{"compound": "ScTiPt6", "space_group": "P4/mmm", "method": "r2SCAN", "bulk elastic modulus [GPa]": 238}
{"compound": "Cr3Cu2AsS8", "space_group": "#166", "method": "r2SCAN", "bulk elastic modulus [GPa]": 94}